Calculated properties

Zn2Ga3Ge2 (space group R-3m) (no spin) was studied in r2SCAN, where its E_form equals 0.05 eV per atom. CuH₃IO₆·H₂O (space group No. 19) was studied in r²SCAN+rVV10, where its E_form equals -0.76 eV per atom. Within PET-OMATPES (a learned potential that was trained on r²SCAN), at its own relaxed structure and not DFT's, rock-salt VN is found to have an E_form of -1.14 eV per atom. In the lab, it shows a formation enthalpy of -217.3 kJ/mol (B1). W3C2 (space group R-3c) was studied in PBEsol, where its E_form equals -0.01 eV per atom. VHSe (space group P21/m) was studied in r²SCAN+rVV10, where its E_form equals -0.51 eV per atom. Within r2SCAN, La₃Th₄Ga₃ (space group No. 11) is found to have an E_form of -0.36 eV per atom. Sc4Cu3 (space group R-3m) was studied in HSE06 (remark: doubtful: it includes the strain energy of another functional's geometry), where its E_form equals -0.13 eV per atom. Within r2SCAN, Lu₅MgAl₅SiO₁₈ (space group No. 2) is found to have an E_form of -3.47 eV per atom. Within r2SCAN, SrPdNi (space group No. 74) is found to have an E_form of -0.29 eV per atom. PtSi₄ (space group No. 68) was studied in HSE06 (remark: doubtful: it includes the strain energy of another functional's geometry), where its E_form equals -0.19 eV per atom. Li₃InSiTeSe₄ (space group No. 4) was studied in r2SCAN, where its E_form equals -0.92 eV per atom. Sr4BiI5 (space group C2/m) was studied in r²SCAN+rVV10, where its E_form equals -1.76 eV per atom. Zn₃PbHg₂S₆ (space group No. 1) was studied in MACE-MPA-0 (machine-learned potential), where its E_form equals -0.47 eV per atom. Within LDA, Ga₂AlB₅N₈ (space group No. 160) is found to have an E_form of -1.24 eV per atom. Within vdW-DF-cx, SiS (space group Pnma) is found to have an E_form of -0.32 eV per atom. Within PBEsol, BeHg₃Te₄ (space group No. 121) is found to have an E_form of -0.18 eV per atom. Within r²SCAN+rVV10, La₂Y₂S₃ (space group No. 12) is found to have an E_form of -2.02 eV per atom. HgAsP (space group I212121) was studied in r2SCAN, where its E_form equals 0.04 eV per atom. Ag₂InAlSeS₃ (space group No. 1) was studied in r2SCAN, where its E_form equals -0.73 eV per atom. Within r2SCAN, Al₄NAs₃ (space group No. 25) is found to have an E_form of -0.67 eV per atom. Within r2SCAN, Zr2Co3Sn (space group P63/mmc) is found to have an E_form of -0.25 eV per atom. Within r2SCAN, HfIrGa (space group No. 62) is found to have an E_form of -0.88 eV per atom. Within r2SCAN, Cu₄Au (space group No. 71) is found to have an E_form of -0.01 eV per atom. Within r²SCAN+U, Mo2O5 (space group P-1) is found to have an E_form of -1.93 eV per atom. MnSb₄O₁₂ (space group No. 1) was studied in HSE06, where its E_form equals -1.27 eV per atom. MgGa₂SiAs₄ (space group No. 31) was studied in r²SCAN+rVV10, where its E_form equals -0.41 eV per atom. La₅InSn₂ (space group No. 140) was studied in r2SCAN, where its E_form equals -0.71 eV per atom. Fe₅(PO₄)₄ (space group No. 2) was studied in r²SCAN+U, where its E_form equals -2.17 eV per atom. GaSnSbO₆ (space group No. 30) was studied in r2SCAN, where its E_form equals -1.81 eV per atom. GeSi₄C₅ (space group No. 156) was studied in RPA@r²SCAN, where its E_form equals -0.21 eV per atom. NiPdIn₂ (space group No. 25) was studied in PBEsol, where its E_form equals -0.31 eV per atom. Within r2SCAN, Nb₁₀Ge₆B (space group No. 162) is found to have an E_form of -0.62 eV per atom.